Formula & Symmetry & Method & Result \\
\hline
Ga4Se3S & P3m1, No. 156 & PBE+D3(BJ) & cell volume V 189.3 Å³; number of formula units Z 1; volume per atom 23.66 Å³ \\
Co4Ir2AlTi & Pmm2, No. 25 & MACE-MPA-0 (machine-learned potential) & unit cell volume (8 atoms) 101.0 Å³; volume per atom 12.63 Å³ \\
Mg2SSe & R-3m & GGA-PBE & unit cell volume (hexagonal axes) 231.7 Å³; number of atoms in the cell 12 \\
Nb2MgO6 & P2_1/c, No. 14 & r2SCAN meta-GGA & cell volume V (36 atoms) 411.5 Å³ \\
Bi4AsTe4Cl & C2/m & PET-OMat-S+D3(BJ) (machine-learned potential) & unit cell volume 627.9 Å³; number of atoms in the cell 20 \\
alpha-CdSO4 & Pmn2_1, No. 31 & GGA-PBEsol & unit cell volume (Z = 2) 147.2 Å³ \\
Cd3Mg2Te5 & I-4m2, No. 119 & r2SCAN+D4 & volume of the conventional unit cell 684.6 Å³; number of formula units Z 2 \\
CuAgS & Cmcm, No. 63 & MACE-MPA-0 (machine-learned potential) & unit cell volume 235.0 Å³; number of formula units Z 4 \\
Zn2O5S & C2/m, No. 12 & r2SCAN+rVV10 & unit cell volume 388.5 Å³; number of formula units Z 4; volume per atom 12.14 Å³ \\
TaNi & P4/nmm & EAM (force field) & unit cell volume 56.75 Å³; number of atoms in the cell 4; volume per atom 14.19 Å³ \\
SnGaEu & P6_3/mmc, No. 194 & r2SCAN meta-GGA & volume of the unit cell 320.0 Å³; number of atoms in the cell 12 \\
Co2Fe2BC & Pm, No. 6 & PET-OMat-S (machine-learned potential) & cell volume V (Z = 1) 57.44 Å³ \\
Cr4MnMgSe8 & F-43m, No. 216 & r2SCAN meta-GGA & cell volume V 1221 Å³; number of atoms in the cell 56 \\
SrCaAuAsO6 & Cm & HSE06 hybrid DFT & volume of the unit cell 253.8 Å³; number of atoms in the cell 20 \\
SnNi2 & Fd-3m, No. 227 & HSE06 hybrid DFT & cell volume 328.4 Å³; number of formula units Z 8 \\
Mo4Ta2Nb3 & P-3m1, No. 164 & r2SCAN-L & unit-cell volume (9 atoms) 152.6 Å³ \\
YScAlN3 & Imm2 & MACE-MPA-0+D3(BJ) (machine-learned potential) & conventional cell volume 137.0 Å³; number of formula units Z 2 \\
Ni2PtFe & F222, No. 22 & HSE06 hybrid DFT & unit cell volume (Z = 4) 203.0 Å³; volume per atom 12.69 Å³ \\
L11 CuPt & R-3m, No. 166 & r2SCAN meta-GGA & volume of the conventional unit cell (hexagonal axes) 81.68 Å³; number of atoms in the cell 6 \\
Sn4AtI7 & Cm, No. 8 & rVV10 & unit cell volume (Z = 2) 1000 Å³ \\
AuAgP3 & C2/m, No. 12 & r2SCAN+rVV10 & conventional cell volume (20 atoms) 384.2 Å³ \\
Hf2Ti2VN5 & I4/mmm & GGA-PBEsol & cell volume 201.9 Å³; number of atoms in the cell 20; volume per atom 10.10 Å³ \\
orthorhombic VCaO3 & Pnma, No. 62 & r2SCAN meta-GGA & unit-cell volume (20 atoms) 211.4 Å³ \\
CuNb7 & I4/mmm, No. 139 & GGA-PBEsol & cell volume (Z = 2) 270.1 Å³ \\
VNa3O8 & I-42m, No. 121 & r2SCAN+D3(BJ) & volume of the unit cell 268.9 Å³; number of formula units Z 2 \\
AlYO3 & Imma, No. 74 & r2SCAN meta-GGA & volume of the conventional unit cell 202.4 Å³; number of formula units Z 4; volume per atom 10.12 Å³ \\
Sn2CuAu & P-3m1, No. 164 & GGA-PBE & unit-cell volume (4 atoms) 85.74 Å³; volume per atom 21.44 Å³ \\
CuNbTi & P4/nmm, No. 129 & HSE06 hybrid DFT & unit cell volume (6 atoms) 93.16 Å³ \\
Sr2NBr & R-3m, No. 166 & CHGNet 0.3.0 (machine-learned potential) & volume of the unit cell (hexagonal axes, Z = 3) 300.2 Å³ \\
TiBaS3 & R-3m, No. 166 & r2SCAN meta-GGA & volume of the unit cell (hexagonal axes, Z = 9) 1040 Å³; volume per atom 23.10 Å³ \\
Ru2W3Ta & Cmm2, No. 35 & r2SCAN+SOC & volume of the conventional unit cell 186.2 Å³; number of atoms in the cell 12; volume per atom 15.52 Å³ \\
Sr3C & Cmme, No. 67 & r2SCAN meta-GGA & volume of the unit cell 592.1 Å³; number of atoms in the cell 16; volume per atom 37.01 Å³ \\